DFT results

C40 chromium disilicide (P6222), point defect V_Cr^{0}, in the chromium-rich limit; r2SCAN; energy of formation with atoms fixed at their unrelaxed positions 3.12 eV; total moment difference (final − initial) 0.0 Bohr magnetons
Ti3Rh5 (Pbam), point defect V_Rh^{0}, 4h site at (0.19, 0.11, 0.5), Rh-rich conditions; r2SCAN; energy of formation with atoms fixed at their unrelaxed positions 2.54 eV; total moment difference (final − initial) 0.0 Bohr magnetons